Computed values

With PET-OMat-S (machine-learned potential), we obtain for Cu₅S₄Se (No. 160) a cell volume V (hexagonal axes) of 546.0 Å³ and a number of atoms in the cell of 30.
With DFT (r2SCAN), we obtain for CaMgHf₂O₆ (No. 148) a cell volume V (hexagonal axes, 60 atoms) of 748.8 Å³ and a volume per atom of 12.48 Å³.
With r2SCAN+rVV10, we obtain for Cr₂IrSe₅ (No. 62) a cell volume V (Z = 8) of 1267 Å³.
With DFT (r2SCAN), we obtain for Mg₃PN (No. 167) a cell volume V (hexagonal axes, 30 atoms) of 431.7 Å³.
Calculations on TlSe-type InGaSe₂ (No. 140) with r2SCAN+rVV10 yield a cell volume V of 405.8 Å³ and a number of formula units Z of 4.
Calculations on C₁₅H₈Co₂MoO₈ (No. 2) with r2SCAN+rVV10 yield a cell volume V of 797.6 Å³ and a number of formula units Z of 2.
With r2SCAN+U, we obtain for Cr₅O₁₂ (No. 60) a cell volume V (Z = 4) of 962.9 Å³.
Calculations on TiSi2-type TiGe₂ with DFT (PBEsol) yield a cell volume V of 371.9 Å³ and a number of atoms in the cell of 24.
Calculations on Al₆C₃N₂ (No. 166) with hybrid DFT (HSE06) yield a cell volume V (hexagonal axes) of 368.6 Å³, a number of formula units Z of 3 and a volume per atom of 11.17 Å³.
Calculations on GaAlSb2 (P-4m2) with DFT (PBEsol) yield a cell volume V (4 atoms) of 115.8 Å³.
Calculations on Ti₁₅Ga₂Sn₃ (No. 160) with DFT (PBE) yield a cell volume V (hexagonal axes) of 1044 Å³, a number of atoms in the cell of 60 and a volume per atom of 17.40 Å³.
With BEEF-vdW, we obtain for Yb (Fm-3m) a cell volume V (4 atoms) of 147.2 Å³.